cubic Cu6NbSe8Ta [F-43m] by r2SCAN meta-GGA -> Cu-projected mean phonon frequency 132 1/cm, Ta-projected mean phonon frequency 160 1/cm, Nb-projected mean phonon frequency 231 1/cm, Se-projected mean phonon frequency 163 1/cm